Calculated properties

According to DFT-r2SCAN, Ba2RhCu [Amm2, No. 38] has an energy above the convex hull of 56 meV atom⁻¹, an atomisation energy per atom of 3.50 eV/atom, a total density of states (TDOS) at E_F of 0.24 per eV per atom, a Sommerfeld constant without mass enhancement of 2.32 mJ/(mol K²) and a D_calc of 6.09 g/cm^3. According to DFT-r2SCAN, YFeC2 [Cc, No. 9] has an energy above the convex hull of 23 meV atom⁻¹, an atomisation energy per atom of 6.29 eV/atom, a total density of states (TDOS) at E_F of 0.11 per eV per atom, a Sommerfeld constant without mass enhancement of 1.08 mJ/(mol K²) and a D_calc of 5.69 g/cm^3. According to DFT-r2SCAN, CaAg2Ge [P4/nmm, No. 129] has an energy above the convex hull of 67 meV atom⁻¹, an atomisation energy per atom of 3.26 eV/atom, a total density of states (TDOS) at E_F of 0.06 per eV per atom, a Sommerfeld constant without mass enhancement of 0.60 mJ/(mol K²) and a D_calc of 6.03 g/cm^3. At the DFT-r2SCAN level, Ba2In3Sn4 [Cmce, No. 64] shows an energy above the convex hull of 42 meV atom⁻¹, an atomisation energy per atom of 3.16 eV/atom, a total density of states (TDOS) at E_F of 0.42 per eV per atom, a Sommerfeld constant without mass enhancement of 8.82 mJ/(mol K²), a D_calc of 6.59 g/cm^3 and a DFT+SOC formation energy of -0.464 eV/atom. According to DFT-r2SCAN, BaRuIrGe2 [I-4m2, No. 119] has an energy above the convex hull of 0.0 meV atom⁻¹, an atomisation energy per atom of 5.27 eV/atom, a total density of states (TDOS) at E_F of 0.37 per eV per atom, a Sommerfeld constant without mass enhancement of 4.35 mJ/(mol K²), a D_calc of 9.09 g/cm^3 and a DFT+SOC formation energy of -0.616 eV/atom. According to DFT-r2SCAN, MnCoB [Fmmm, No. 69] has an energy above the convex hull of 152 meV atom⁻¹, an atomisation energy per atom of 4.94 eV/atom, a total density of states (TDOS) at E_F of 0.35 per eV per atom, a Sommerfeld constant without mass enhancement of 2.49 mJ/(mol K²) and a D_calc of 7.58 g/cm^3. At the DFT-r2SCAN level, BaMg6Tl2 [P4/mmm, No. 123] shows an energy above the convex hull of 11 meV atom⁻¹, an atomisation energy per atom of 2.01 eV/atom, a total density of states (TDOS) at E_F of 0.40 per eV per atom, a Sommerfeld constant without mass enhancement of 8.37 mJ/(mol K²), a D_calc of 4.74 g/cm^3 and a DFT+SOC formation energy of -0.215 eV/atom. According to r2SCAN+rVV10, Cu3AlTe4 [I-42m] has an energy above the convex hull of 12 meV atom⁻¹, an atomisation energy per atom of 3.49 eV/atom, a total density of states (TDOS) at E_F of 0.63 per eV per atom, a Sommerfeld constant without mass enhancement of 11.84 mJ/(mol K²), a D_calc of 5.86 g/cm^3 and a DFT+SOC formation energy of -0.218 eV/atom. According to DFT-r2SCAN, Zr3IrS [Cmcm, No. 63] has an energy above the convex hull of 10 meV atom⁻¹, an atomisation energy per atom of 6.62 eV/atom, a total density of states (TDOS) at E_F of 0.39 per eV per atom, a Sommerfeld constant without mass enhancement of 4.65 mJ/(mol K²), a D_calc of 8.37 g/cm^3 and a DFT+SOC formation energy of -1.192 eV/atom. According to DFT-r2SCAN, Co2Ni8Ir [C2/m, No. 12] has an energy above the convex hull of 16 meV atom⁻¹, an atomisation energy per atom of 4.89 eV/atom, a total density of states (TDOS) at E_F of 0.92 per eV per atom, a Sommerfeld constant without mass enhancement of 23.8 mJ/(mol K²), a D_calc of 10.73 g/cm^3 and a DFT+SOC formation energy of 0.000 eV/atom. According to r2SCAN+rVV10, Ca2YMgTe4 [P2/m, No. 10] has an energy above the convex hull of 63 meV atom⁻¹, an atomisation energy per atom of 4.14 eV/atom, a total density of states (TDOS) at E_F of 0.32 per eV per atom, a Sommerfeld constant without mass enhancement of 6.08 mJ/(mol K²), a D_calc of 4.93 g/cm^3 and a DFT+SOC formation energy of -1.555 eV/atom. According to DFT-r2SCAN, LaMgCuIn [F-43m, No. 216] has an energy above the convex hull of 138 meV atom⁻¹, an atomisation energy per atom of 3.27 eV/atom, a total density of states (TDOS) at E_F of 0.41 per eV per atom, a Sommerfeld constant without mass enhancement of 3.88 mJ/(mol K²) and a D_calc of 6.03 g/cm^3.